compound	space group	method	hull distance [meV atom⁻¹]	energy of cohesion [eV/atom]	electronic density of states at the Fermi level N(EF) [per eV per atom]	Sommerfeld parameter γ from the bare DOS at EF [mJ/(mol K²)]	mass density [g/cm³]	heat of formation with spin-orbit effects included [eV/atom]
SrCuAuSn2	I-4m2	r²SCAN	57	3.56	0.31	3.70	8.07	-0.440